First-principles data

Q: What does r2SCAN meta-GGA give for MnNaRb2H6 in P-3m1, no. 164 (remark: another spin order may be lower)?
A: The net magnetic moment is 2.0 μB/formula unit.

Task: estimate the HISS result for TiVRhGa in F-43m.
Answer: total spin moment 3.0 μB/formula unit

Task: estimate the r2SCAN meta-GGA result for Co3Cu4Pt in P3m1 (remark: another spin order may be lower).
Answer: magnetic moment 5.52 μB per formula unit

Q: What does r2SCAN meta-GGA give for Li2CuAl in F-43m?
A: The magnetic moment per formula unit is 0.00 μB.

Task: estimate the r2SCAN+rVV10 result for YTeBr in Pmmn, no. 59.
Answer: total spin moment 0.00 μB/formula unit

Task: estimate the r2SCAN+rVV10 result for Ca2TlCl5 in Cmcm, no. 63.
Answer: magnetic moment 0.00 μB/formula unit

Task: estimate the r2SCAN meta-GGA result for CrRu5 in Amm2.
Answer: net magnetic moment 0.00 μB/formula unit

Q: What does DFT (PBE) give for Zn14Co3Y2 in R-3m, no. 166?
A: The total magnetic moment is 0.00 μB/formula unit.

Task: estimate the r2SCAN meta-GGA result for FeLi4SbPo2O12 in P1, no. 1.
Answer: magnetic moment 0.00 μB per formula unit

Q: What does r2SCAN meta-GGA give for Mn2CaAs2 in I4/mmm, no. 139?
A: The net magnetic moment is 0.00 μB/formula unit.

Task: estimate the r2SCAN meta-GGA result for ZrMoPd6 in I41/amd (remark: the magnetic order is undecided).
Answer: magnetic moment 0.00 μB per formula unit

Task: estimate the r2SCAN meta-GGA result for FeMn4Ge3 in P-31m, no. 162.
Answer: total spin moment 15.00 μB per formula unit

Task: estimate the r2SCAN meta-GGA result for Pt5Fe4 in I4/mmm, no. 139 (remark: the magnetic order is undecided).
Answer: total spin moment per formula unit 14.9 μB

Task: estimate the r2SCAN meta-GGA result for Sr5CuF12 in C2/m (remark: the magnetic order is undecided).
Answer: total magnetic moment per formula unit 1.00 μB

Task: estimate the r2SCAN meta-GGA result for Cr2BaTe4 in C2/m, no. 12 (remark: the magnetic order is undecided).
Answer: total magnetic moment 0.00 μB per formula unit

Q: What does DFT (PBEsol) give for FeCoNi6 in P4/mmm?
A: The magnetic moment is 8.43 μB/formula unit.

Q: What does r2SCAN meta-GGA give for Sn2GaPd4Ni in I4/mcm, no. 140?
A: The magnetic moment is 0.00 μB per formula unit.

Task: estimate the r2SCAN+rVV10 result for SbTeCl in P3m1, no. 156.
Answer: net magnetic moment 0.00 μB per formula unit

Task: estimate the r2SCAN meta-GGA result for Th4LaSb12 in Im-3, no. 204.
Answer: total magnetic moment 0.00 μB/formula unit

Q: What does r2SCAN meta-GGA give for RhLuGe2 in Immm, no. 71?
A: The total magnetic moment per formula unit is 0.00 μB.

Q: What does r2SCAN meta-GGA give for NbLa3O7 in Pnma, no. 62?
A: The total spin moment is 0.00 μB per formula unit.

Task: estimate the r2SCAN+rVV10 result for Pb2NiMoO6 in Fm-3m.
Answer: magnetic moment 0.00 μB/formula unit

Task: estimate the r2SCAN+rVV10 result for η′-Sn5Cu6.
Answer: magnetic moment 0.00 μB per formula unit

Task: estimate the r2SCAN meta-GGA result for CuRbO2 in Cmcm, no. 63.
Answer: net magnetic moment 0.00 μB per formula unit

Task: estimate the r2SCAN meta-GGA result for Co2BaSi in P63/mmc, no. 194 (remark: another spin order may be lower).
Answer: magnetic moment per formula unit 3.22 μB

Q: What does r2SCAN meta-GGA give for RhV2Sb3 in R-3c, no. 167?
A: The net moment per formula unit is 4.67 μB.

Q: What does r2SCAN meta-GGA give for Co4YLaB4 in P4/mmm, no. 123?
A: The magnetic moment is 0.00 μB/formula unit.

Task: estimate the DFT (PBEsol) result for Ir6Sc2B in Fm-3m, no. 225.
Answer: magnetic moment 0.00 μB/formula unit

Q: What does r2SCAN meta-GGA give for Ho8Bi3O8Te in P4/mmm (remark: 4f moments left out)?
A: The magnetic moment is 0.00 μB per formula unit.

Q: What does r2SCAN+rVV10 give for NaC4 in C2/m, no. 12?
A: The total magnetic moment is 0.00 μB per formula unit.

Q: What does r2SCAN+U give for TaCoBa2O6 in Immm, no. 71?
A: The net magnetic moment is 0.00 μB per formula unit.

Task: estimate the r2SCAN meta-GGA result for V2Ti in P-3m1, no. 164.
Answer: net magnetic moment 0.00 μB/formula unit